At the r²SCAN level, ScHf₂Pt₃ (P4/mmm, no. 123) shows a unit cell volume (Z = 1) of 109.4 Å³.
At the PET-OMat-S+D3(BJ) (machine-learned potential) level, InGa₃Se₃S (Pm, no. 6) shows a unit cell volume (8 atoms) of 199.3 Å³ and a volume per atom of 24.91 Å³.
At the PET-OMat-S (machine-learned potential) level, PdRhIn₂ (P4/mmm, no. 123) shows a unit cell volume of 70.04 Å³ and a number of atoms in the cell of 4.
At the PET-OMat-S (machine-learned potential) level, In3AlP4 (Pmm2) shows a unit cell volume of 198.8 Å³, a number of formula units Z of 1 and a volume per atom of 24.85 Å³.
According to r²SCAN, Pd₃Pb₂S₂ (Imma, no. 74) has a unit cell volume of 591.4 Å³ and a number of atoms in the cell of 28.
According to HSE, AuAlF₆ (R3̄, no. 148) has a unit cell volume (hexagonal axes, Z = 3) of 311.1 Å³.
According to r²SCAN, BaSnO₂ (P2₁/c, no. 14) has a unit cell volume of 316.8 Å³, a number of formula units Z of 4 and a volume per atom of 19.80 Å³.
At the GGA-PBEsol level, CuNbO₃ (P2₁/c, no. 14) shows a unit cell volume of 217.7 Å³ and a number of formula units Z of 4.
According to HSE, Ta₂NbN₃ (Cm, no. 8) has a unit cell volume (12 atoms) of 128.0 Å³.
At the GGA-PBE level, MnNiTe₂ (P3̄m1, no. 164) shows a unit cell volume (4 atoms) of 81.56 Å³ and a volume per atom of 20.39 Å³.
According to r²SCAN, SrRh2SiAs (I4mm) has a unit cell volume of 184.8 Å³ and a number of atoms in the cell of 10.
At the r²SCAN level, Ag₄In₄Se₅S₃ (P1, no. 1) shows a unit cell volume (16 atoms) of 427.5 Å³.
At the GGA-PBEsol level, WMoSi₄ (Cmmm, no. 65) shows a unit cell volume of 160.0 Å³, a number of formula units Z of 2 and a volume per atom of 13.33 Å³.
According to r²SCAN, Al₅NAs₄ (Imm2, no. 44) has a unit cell volume (20 atoms) of 395.0 Å³ and a volume per atom of 19.75 Å³.
At the PET-MAD-S 1.6 (machine-learned potential) level, LiAgPdH₂ (Cmcm, no. 63) shows a unit cell volume of 215.6 Å³ and a number of atoms in the cell of 20.
At the vdW-DF2 level, L21 Co₂MnSn shows a unit cell volume (Z = 4) of 230.9 Å³.
According to MACE-MPA-0 (machine-learned potential), ScLuTi₂O₆ (P3̄m1, no. 164) has a unit cell volume of 120.7 Å³, a number of formula units Z of 1 and a volume per atom of 12.07 Å³.
At the GGA-PBEsol level, anatase hafnium oxide (I4₁/amd, no. 141) shows a unit cell volume (12 atoms) of 165.1 Å³ and a volume per atom of 13.76 Å³.
At the r²SCAN level, CsCu₃SeS₂ (P4₂/mmc, no. 131) shows a unit cell volume of 290.4 Å³ and a number of formula units Z of 2.
According to MACE-MPA-0 (machine-learned potential), SbO (Pm-3m) has a unit cell volume of 102.2 Å³ and a number of formula units Z of 3.
At the r2SCAN+rVV10 level, Cu₆I₅Br (P3m1, no. 156) shows a unit cell volume (12 atoms) of 305.0 Å³.
At the PET-OMat-S (machine-learned potential) level, V₄GeSi₇ (C2, no. 5) shows a unit cell volume of 313.9 Å³ and a number of formula units Z of 2.
According to GGA-PBEsol, ScBiSe (P4/nmm) has a unit cell volume of 146.8 Å³ and a number of formula units Z of 2.
At the r2SCAN+rVV10 level, KSi₂N₃ (C2/c, no. 15) shows a unit cell volume of 290.4 Å³ and a number of formula units Z of 4.